r²SCAN predicts that CaNi₅P₂ (space group Immm) has a R at λ = 450 nm of 49 %, a R at λ = 550 nm of 51 %, a R at λ = 633 nm of 56 % and a R at λ = 650 nm of 57 %.
r²SCAN+rVV10 gives GeSb₄S₄ (space group P3̄m1) a modulus of rigidity (G) of 18 GPa and a Young's modulus (Y) of 45 GPa.
r²SCAN predicts that BaCaCu2As2 (space group P-3m1) has a Ba 5p PDOS per atom integrated over occupied states of 6.0, a band center ε_5p − EF of occupied Ba states of -14.11 eV, a Cu 3d PDOS per atom integrated over occupied states of 9.8, a band center ε_3d − EF of occupied Cu states of -3.27 eV, an As 4s PDOS per atom integrated over occupied states of 1.7 and a band center ε_4s − EF of occupied As states of -11.19 eV.
r²SCAN+rVV10 shifted to the HSE06 gap predicts that CsRbNpS₃ (space group C2/c) has a refractive index at 589 nm nearly normal to the bc plane of 1.95, a real part of the refractive index for E ∥ b at 589 nm of 2.17 and a refractive index at 589 nm at 7° to the c axis of 2.53.
r²SCAN gives MgPd₄Zn₂Sn (space group P4/mmm) a volume-normalized absorption cross section of a small nanosphere in water (400–700 nm) of 34 μm²/μm³ and a volume-normalized absorption cross section of a small nanosphere in water (700–1350 nm) of 2.3 μm²/μm³.
HSE06 + spin-orbit coupling predicts that electrons as charge carriers in Sb₂Te₃ (space group P3̄m1) has a thermoelectric power at 900 K and a carrier density of 1e+18 cm⁻³ of -28 uV/K, a thermoelectric power at 900 K and a carrier density of 1e+19 cm⁻³ of -153 uV/K, a thermoelectric power at 900 K and a carrier density of 1e+20 cm⁻³ of -168 uV/K and a thermoelectric power at 900 K and a carrier density of 1e+21 cm⁻³ of -123 uV/K.
PBEsol gives Sc₃Ti₄Ge₂N₁₀ (space group P3̄m1) a ρ(300 K) for 8 nm × 8 nm wire of 32.6 micro-ohm cm.
MVS gives Hf₄Pd (space group I4/mmm) a density of electronic states g(E) within roughly 0.2 eV on either side of the Fermi level of 0.786 states/eV per atom.